{"compound": "FeCo₃Ga₄", "space_group": "Im-3m, cubic", "method": "r2SCAN meta-GGA", "total magnetic moment [μB/formula unit]": 1.07}
{"compound": "KReCl₄", "space_group": "P4/mmm, tetragonal", "method": "r2SCAN meta-GGA", "total spin moment per formula unit [μB]": 0.00}
{"compound": "MgZn₂Te₃", "space_group": "Imm2, orthorhombic", "method": "r2SCAN meta-GGA", "magnetic moment per formula unit [μB]": 0.00}
{"compound": "Li₂FeMn₃O₈", "space_group": "R3m, rhombohedral", "method": "DFT (PBEsol)", "remark": "another spin order may be lower", "total magnetic moment per formula unit [μB]": 3.88}
{"compound": "Sc₂GaB₂", "space_group": "Pmmm, orthorhombic", "method": "r2SCAN meta-GGA", "remark": "the magnetic order is undecided", "magnetic moment [μB per formula unit]": 0.01}
{"compound": "monoclinic Y₄Al₂O₉", "method": "r²SCAN0", "magnetic moment [μB per formula unit]": 0.00}
{"compound": "Cs₂W(O₂)₄", "space_group": "P2₁/c, monoclinic", "method": "r²SCAN+rVV10", "total spin moment [μB per formula unit]": 0.00}
{"compound": "BeP", "space_group": "Pbca, orthorhombic", "method": "r²SCANh", "total magnetic moment [μB/formula unit]": 0.00}
{"compound": "ScZr₂As", "space_group": "P4₂/n, tetragonal", "method": "r2SCAN meta-GGA", "total spin moment per formula unit [μB]": 0.00}
{"compound": "Ba₂PVN₄", "space_group": "P4mm, tetragonal", "method": "r2SCAN meta-GGA", "remark": "another spin order may be lower", "net moment [μB/formula unit]": 1.01}
{"compound": "Ba₂MgAl₇", "space_group": "C222, orthorhombic", "method": "r²SCAN+rVV10", "total magnetic moment [μB/formula unit]": 0.00}
{"compound": "MgW₂CoP₄", "space_group": "P6₃/mmc, hexagonal", "method": "r²SCAN+rVV10", "total magnetic moment [μB per formula unit]": 0.00}
{"compound": "CsCeZnSe₂S", "space_group": "Cmcm, orthorhombic", "method": "r2SCAN meta-GGA", "magnetic moment [μB per formula unit]": 0.00}
{"compound": "chalcopyrite MgSiAs₂", "method": "r2SCAN meta-GGA", "net magnetic moment [μB/formula unit]": 0.00}
{"compound": "La₃FeC₄", "space_group": "C2/m, monoclinic", "method": "r2SCAN meta-GGA", "total magnetic moment [μB/formula unit]": 0.00}
{"compound": "CrV₂O₇", "space_group": "C2/c, monoclinic", "method": "r2SCAN meta-GGA", "remark": "the magnetic order is undecided", "magnetic moment per formula unit [μB]": 2.0}
{"compound": "Li4Sr3Ge2N6", "space_group": "C2/m", "method": "r²SCANh", "total spin moment per formula unit [μB]": 0.00}
{"compound": "MnPtNi₂", "space_group": "I-4m2, tetragonal", "method": "r2SCAN meta-GGA", "remark": "not the ground state", "magnetic moment [μB/formula unit]": 5.58}
{"compound": "PtTi₃Te₆", "space_group": "R-3, rhombohedral", "method": "r2SCAN meta-GGA", "total spin moment [μB/formula unit]": 0.00}
{"compound": "SmIr₂P₂", "space_group": "C2, monoclinic", "method": "r2SCAN meta-GGA", "remark": "4f moments left out", "magnetic moment per formula unit [μB]": 0.00}
{"compound": "PtSbPS₄", "space_group": "C2/m, monoclinic", "method": "r²SCAN+rVV10", "net magnetic moment [μB per formula unit]": 0.00}
{"compound": "EuFeCoP2", "space_group": "I-4m2", "method": "r2SCAN meta-GGA", "remark": "another spin order may be lower", "total spin moment [μB per formula unit]": 7.08}
{"compound": "GdYSc₂O₆", "space_group": "Pmn2₁, orthorhombic", "method": "DFT (PBEsol)", "remark": "another spin order may be lower", "magnetic moment per formula unit [μB]": 7.0}
{"compound": "Ni₄SnSiO₈", "space_group": "F-43m, cubic", "method": "HSE06 hybrid DFT", "remark": "another spin order may be lower", "net magnetic moment [μB/formula unit]": 8.00}
{"compound": "Sr₃Pt", "space_group": "I4/mcm, tetragonal", "method": "DFT (PBE)", "total magnetic moment per formula unit [μB]": 0.00}
{"compound": "PdSCl₂", "space_group": "P-1, triclinic", "method": "r²SCAN+rVV10", "total spin moment per formula unit [μB]": 0.00}
{"compound": "Ti₃W", "space_group": "P2₁/m, monoclinic", "method": "r2SCAN meta-GGA", "net magnetic moment per formula unit [μB]": 0.00}
{"compound": "CuInXeBr₄", "space_group": "P3, trigonal", "method": "r²SCAN+rVV10", "total spin moment [μB/formula unit]": 0.00}
{"compound": "HoMnO3", "space_group": "P63cm", "method": "r2SCAN meta-GGA", "remark": "4f moments left out; the magnetic order is undecided", "net moment [μB/formula unit]": 1.33}
{"compound": "CsCrO₃F", "space_group": "Cc, monoclinic", "method": "r2SCAN meta-GGA", "total spin moment per formula unit [μB]": 0.00}
{"compound": "Pt₂SeS", "space_group": "P-4m2, tetragonal", "method": "HSE06 hybrid DFT", "magnetic moment per formula unit [μB]": 0.00}
{"compound": "AgNiGaF₆", "space_group": "P-31c, trigonal", "method": "r²SCAN+U", "total magnetic moment per formula unit [μB]": 2.00}